DFT results

BaNi5Sb3 (Cmcm, orthorhombic) / r2SCAN / ⟨V_Bader⟩(Ba) 25.5 Å3 / ⟨V_Bader⟩(Ni) 14.2 Å3 / ⟨V_Bader⟩(Sb) 22.8 Å3
NaBa2Al2H11 (I4/mmm, tetragonal) / HSE06 / calculated minimum vertical gap between the valence and conduction bands 3.51 eV / bandgap calculated with spin–orbit coupling (SOC) 3.51 eV
Rb2AgCl3 (Pnma), (101) surface, ending in Rb over Cl, Cl and Cl / r²SCAN+rVV10 / occupied surface-state level above the bulk VBM 0.22 eV / scalar surface stress ½ Tr f (positive if tensile) -0.1 N/m
Sb3O4Cl (P2/c, monoclinic) / r2SCAN / electric field gradient (EFG) Vzz at chlorine nuclei -3.76 ×10²¹ V/m² / ηQ(Cl) 0.28 / magnitude of CQ(Cl) 7.42 MHz / maximum chlorine nuclear quadrupole resonance (NQR) frequency 3.76 MHz
BeCdSi2P4 (I-4, tetragonal) / r2SCAN / phonon free energy Fph(50 K) 58 meV/atom / phonon free energy Fph(100 K) 56 meV/atom / phonon free energy Fph(200 K) 46 meV/atom / phonon free energy Fph(298 K) 29 meV/atom / phonon free energy Fph(600 K) -64 meV/atom / phonon free energy Fph(1000 K) -244 meV/atom
Y3CoNi (C2/m, monoclinic) / r2SCAN / magnitude of CQ(Ni) 15.5 MHz / maximum nickel nuclear quadrupole resonance (NQR) frequency 7.77 MHz
Sr2Pt4Ga3Ge (P-4m2, tetragonal) / r2SCAN / reflectivity (450 nm) 54 % / reflectivity (550 nm) 65 % / reflectivity (633 nm) 64 % / reflectivity (650 nm) 64 %
EuCrO4 (I41/amd) / r2SCAN / electric field gradient (EFG) Vzz at chromium nuclei -3.93 ×10²¹ V/m² / ηQ(Cr) 0.00 / magnitude of CQ(Cr) 14.3 MHz / maximum chromium nuclear quadrupole resonance (NQR) frequency 7.13 MHz / electric field gradient (EFG) Vzz at oxygen nuclei 3.57 ×10²¹ V/m² / ηQ(O) 0.00